Computed values

At the DFT-PBEsol level, InBPAs in Pmm2 shows a unit cell volume (Z = 2) of 149.6 Å³ and a volume per atom of 18.70 Å³. At the r2SCAN+rVV10 level, C10H18CdO9 in C2/c shows a unit cell volume of 1344 Å³, a number of atoms in the cell of 152 and a volume per atom of 8.840 Å³. At the DFT-PBEsol level, Fe3PbSb2 in P-6m2 shows a unit cell volume (6 atoms) of 108.8 Å³. According to GFN1-xTB (tight binding), B2NP in P-6m2 has a unit cell volume of 51.84 Å³, a number of formula units Z of 1 and a volume per atom of 12.96 Å³. At the DFT-r2SCAN level, CsIn2SbO6 in C2/m shows a unit cell volume of 386.4 Å³ and a number of formula units Z of 2. According to SevenNet-l3i5 (machine-learned potential), LuZnGe in P63/mmc has a unit cell volume of 116.6 Å³ and a number of formula units Z of 2. According to DFT-HSE06, ZnO in I4/m has a unit cell volume (16 atoms) of 228.8 Å³ and a volume per atom of 14.30 Å³. According to DFT (LDA), diamond cubic Sn has a unit cell volume of 271.2 Å³ and a number of atoms in the cell of 8. At the r2SCAN+rVV10 level, Y4Co4InGa in C2 shows a unit cell volume of 379.4 Å³ and a number of atoms in the cell of 20. According to vdW-DF-C09, Li2BaP2 in I4/mmm has a unit cell volume (10 atoms) of 196.2 Å³. At the r2SCAN+SOC level, TiRuCN in R-3m shows a unit cell volume (hexagonal axes) of 241.4 Å³ and a number of atoms in the cell of 24. At the rev-vdW-DF2 level, CoPt2NiSi4 in Pm shows a unit cell volume of 108.8 Å³, a number of atoms in the cell of 8 and a volume per atom of 13.60 Å³. At the optB88-vdW level, Ag3VSe4 in P-43m shows a unit cell volume (8 atoms) of 230.6 Å³. According to DFT-HSE06, CaAs2O6 in P-31m has a unit cell volume (Z = 1) of 103.2 Å³. According to DFT-r2SCAN, GePN3 in Cc has a unit cell volume (Z = 4) of 239.8 Å³. According to DFT-r2SCAN, FeNi2Rh9 in P4/mmm has a unit cell volume (12 atoms) of 159.1 Å³.